Computed values

According to r2SCANh, PbGaIO6 (space group P312) has a total spin moment of 0.00 μB per formula unit.